Simulation summary

r²SCAN run on intermetallic ScPtIn [#189] finished: density of states at the Fermi energy including spin-orbit interaction = 0.66 per eV per atom
r2SCAN+rVV10 run on potassium neptunium oxide (K2NpO4) [#139] finished: net magnetization = 0.0 μB per atom